According to the study of doping limits (r²SCAN, against HSE06's band edges), HfO₅Sc₂ (Pnma, #62) has an n-type dopability limit below the conduction-band minimum (CBM) of 1.23 eV and a p-type doping limit above the VBM of 2.28 eV. At the the study of doping limits (r²SCAN, against HSE06's band edges) level, In₂O₅Pb (Cmcm, #63) shows an n-type dopability limit below the conduction-band minimum (CBM) of -0.74 eV and a p-type doping limit above the VBM of 1.66 eV. According to the study of doping limits (r²SCAN+rVV10, against HSE06's band edges), As₃Ge₃K (Pnma, #62) has an n-type dopability limit below the conduction-band minimum (CBM) of 0.30 eV and a p-type doping limit above the VBM of 0.22 eV. At the the study of doping limits (r²SCAN, against HSE06's band edges) level, O₆SnTi₂ (P-31m, #162) shows an n-type dopability limit below the conduction-band minimum (CBM) of -0.24 eV and a p-type doping limit above the VBM of 1.71 eV.